Calculated properties

MgLa2Hg3 (P4/mmm, tetragonal)
functional: DFT-LDA
formation energy per atom: -0.5 eV atom⁻¹

Lu2C (P-3m1, trigonal)
functional: r2SCAN+D4
formation energy per atom: -0.5 eV atom⁻¹

C4H14Cl4N2Pd (P21/c)
functional: r2SCAN+rVV10
formation energy per atom: -0.5 eV atom⁻¹

Ba3In2Sn9 (Immm)
functional: r²SCAN
formation energy per atom: -0.4 eV atom⁻¹

CaCuSb (F-43m, cubic)
functional: RPA@r2SCAN
formation energy per atom: -0.7 eV atom⁻¹

W2AlSi3 (P4mm, tetragonal)
functional: r²SCAN
formation energy per atom: -0.3 eV atom⁻¹

NpTaO6 (C2/m, monoclinic)
functional: r²SCAN
formation energy per atom: -2.7 eV atom⁻¹

Ac6AgS5 (P4/mmm, tetragonal)
functional: r2SCAN+rVV10
formation energy per atom: -1.9 eV atom⁻¹

Mg3In2Ga (Cmmm, orthorhombic)
functional: r²SCAN
formation energy per atom: -0.1 eV atom⁻¹

BaGa4Sb2O12 (I4/m)
functional: r²SCAN
formation energy per atom: -2.1 eV atom⁻¹

MgSi (P21/m, monoclinic)
functional: r²SCAN
formation energy per atom: 0.0 eV atom⁻¹

Hf3Co2Zn3 (P-62m, hexagonal)
functional: r²SCAN
formation energy per atom: -0.3 eV atom⁻¹

TiTaRe3 (Fmm2)
functional: MACE-MPA-0 (machine-learned potential)
formation energy per atom: -0.2 eV atom⁻¹

ZnBeSe2 (Pmn21, orthorhombic)
functional: r²SCAN
formation energy per atom: -0.9 eV atom⁻¹

RbCuCrTeSeS (P21/m, monoclinic)
functional: r²SCAN
formation energy per atom: -0.8 eV atom⁻¹

Mg2In5 (C2/c, monoclinic)
functional: r²SCAN
formation energy per atom: 0.0 eV atom⁻¹